Simulation summary

According to r2SCAN, Ti$_{3}$CoN in Cmcm has a product of resistivity and electron mean free path along the least favourable axis of 35.2 ×10⁻¹⁶ Ω m². At the r2SCAN level, Hf$_{2}$InN in R$\bar{3}$m shows a N(E) within ~0.4 eV of E$_{F}$ of 0.358 states/eV per atom. According to r2SCAN+rVV10 with HSE06 band edges, F-43m BeS(110) on Pna21 CdP2(010) has a valence-band offset (film minus the substrate) of -2.23 eV and a conduction-band offset (film minus the substrate) of -0.27 eV. At the WC level, BaInN in P4/nmm shows an elastic modulus C$_{33}$ of 141.8 GPa, an elastic modulus C$_{44}$ of 26.12 GPa, a Poisson's ratio (Voigt–Reuss–Hill average) of 0.277, a longitudinal sound speed in the polycrystalline material of 3.837 km/s, a speed of sound (shear waves, polycrystal) of 2.132 km/s and a Debye temperature from elastic constants of 247.0 K. According to r2SCAN, CuAl2 in I4/mmm has a calculated energy gap of 0.0 eV. Measurements on CuAl2 (CuAl2 type, I4/mcm) find a band gap of 0 eV (a metal, no gap). At the r2SCAN level, tricalcium tungstate in R$\bar{3}$ shows a 1D u$_{rms}$(Ca) at 298 K of 0.077 Å, a 1D u$_{rms}$(W) at 298 K of 0.062 Å and a 1D u$_{rms}$(O) at 298 K of 0.083 Å. According to r2SCAN, Ca$_{3}$InP$_{3}$ in Pnma has a stiffness matrix element C$_{44}$ of 39.5 GPa, a stiffness matrix element C$_{55}$ of 34.8 GPa and a stiffness matrix element C$_{66}$ of 34.4 GPa. At the r2SCAN+rVV10 level, Lu$_{2}$CdS$_{4}$ in Fd$\bar{3}$m shows a mass density of 5.87 g/cm³, an energy above the convex hull of competing phases of -24 meV/atom and a cohesion energy of 5.18 eV per atom. When it is measured, the density is 5.91 g/cm³ (spinel, X-ray density). According to r2SCAN with HSE06 band edges, Eu on Zn's site in ZnGa4As4S in R3m (in the growth that favours it most) has a formation energy in the 0 charge state with the Fermi level at the valence band maximum of 1.27 eV. According to r2SCAN+U, cobalt(III) oxide in Pbca has a √⟨u_a²⟩ of Co at 298 K of 0.043 Å, an RMS atomic displacement (Co, b axis, 298 K) of 0.044 Å, a √⟨u_c²⟩ of Co at 298 K of 0.044 Å, a √⟨u_a²⟩ of O at 298 K of 0.054 Å, an RMS atomic displacement (O, b axis, 298 K) of 0.055 Å and a √⟨u_c²⟩ of O at 298 K of 0.055 Å. At the r2SCAN level, Sc$_{3}$RhIn$_{3}$Sn$_{2}$ in P$\bar{6}$2m shows a stiffness matrix element C$_{11}$ of 137 GPa, a stiffness matrix element C$_{12}$ of 60.7 GPa, a stiffness matrix element C$_{13}$ of 52.8 GPa, a stiffness matrix element C$_{33}$ of 131 GPa and a stiffness matrix element C$_{44}$ of 52.9 GPa. At the r2SCAN level, Th$_{2}$MgGa$_{2}$ (201) in P4/mbm shows a surface energy γ of 1.3 J/m2.